Compound  Symmetry  Method  Remark  Au2SbTe–Au2SbSe mixing energy (R3m endmembers as reference) [meV/atom]
Au6Sb3Te2Se  Cm  DFT-LDA  doubtful: it includes the strain energy of another functional's geometry  3.372